DFT results

Crystal  Symmetry  Case  Method  Result
Mg2C3  Pnnm  at 6 GPa  DFT (r2SCAN)  volume per atom 12 Å3/atom
orthorhombic MgInCrS4  Imma  -  DFT (r2SCAN)  net magnetic moment μ 0.0 μ_B/atom